Ba₃SrIrO₆ (space group R3̄c); r²SCAN shifted to the HSE06 gap; theoretical absorption onset energy minus bandgap: 0.12 eV; direct absorption onset at α = 10 μm⁻¹: 1.57 eV; α_direct at λ = 589 nm: 0.26 per μm; limiting efficiency of a 0.5-micrometre-thick solar cell based on the direct absorption spectrum: 17.1 %